formula & space group & functional & result \\
\hline
Pd$_{2}$AuSn & Fm-3m & r²SCAN & E_above_hull 31 meV/atom; energy of cohesion 4.09 eV per atom; D(E$_{F}$) 0.36 per eV per atom; γ$_{band}$ 3.44 mJ/(mol K²); D$_{calc}$ 13.04 g/cm3; SOC-corrected formation energy -0.360 eV per atom \\
Sr3Ti2RuO9 & P-3m1 & r²SCAN & E_above_hull 0.0 meV/atom; energy of cohesion 6.10 eV per atom; D(E$_{F}$) 0.17 per eV per atom; γ$_{band}$ 6.1 mJ/(mol K²); D$_{calc}$ 5.58 g/cm3 \\
CaPd$_{2}$Au$_{3}$ & P6/mmm & r²SCAN & E_above_hull 5 meV/atom; energy of cohesion 3.92 eV per atom; D(E$_{F}$) 0.26 per eV per atom; γ$_{band}$ 3.60 mJ/(mol K²); D$_{calc}$ 11.95 g/cm3; SOC-corrected formation energy -0.509 eV per atom \\
Sc$_{4}$AlN$_{2}$S & P-6m2 & r²SCAN & E_above_hull 86 meV/atom; energy of cohesion 5.70 eV per atom; D(E$_{F}$) 0.41 per eV per atom; γ$_{band}$ 7.68 mJ/(mol K²); D$_{calc}$ 3.62 g/cm3 \\
Ba$_{2}$ZnSn$_{7}$ & P-4m2 & r²SCAN & E_above_hull 112 meV/atom; energy of cohesion 3.16 eV per atom; D(E$_{F}$) 0.39 per eV per atom; γ$_{band}$ 9.2 mJ/(mol K²); D$_{calc}$ 6.21 g/cm3; SOC-corrected formation energy -0.319 eV per atom \\
Sc$_{3}$CSeF & P2$_{1}$/m & r²SCAN & E_above_hull 60 meV/atom; energy of cohesion 5.69 eV per atom; D(E$_{F}$) 0.48 per eV per atom; γ$_{band}$ 6.78 mJ/(mol K²); D$_{calc}$ 4.18 g/cm3 \\
AgAu$_{6}$Sn & P-6m2 & r²SCAN & E_above_hull 31 meV/atom; energy of cohesion 3.36 eV per atom; D(E$_{F}$) 0.26 per eV per atom; γ$_{band}$ 4.88 mJ/(mol K²); D$_{calc}$ 16.12 g/cm3; SOC-corrected formation energy -0.027 eV per atom \\
Y$_{3}$Cu$_{11}$Si$_{4}$ & P6$_{3}$/mmc & r²SCAN & E_above_hull 89 meV/atom; energy of cohesion 4.44 eV per atom; D(E$_{F}$) 0.34 per eV per atom; γ$_{band}$ 14.2 mJ/(mol K²); D$_{calc}$ 6.89 g/cm3 \\